Computed values

Compound	Symmetry	Theory	Result
Ga₈Ni₃CoY₄	Cm	hybrid DFT (HSE06)	volume of the conventional unit cell (32 atoms) 550.9 Å³
Pt₂Sc₃Mg	P4/mmm	MS-PBEl	unit cell volume (6 atoms) 116.7 Å³; volume per atom 19.44 Å³